Compound & Symmetry & Theory & V/N [Å³ per atom] \\
\hline
LaScRh2Ga2 & P-3m1 & r2SCAN & 20 \\
ZrSi3C4 & Amm2 & PBEsol & 12 \\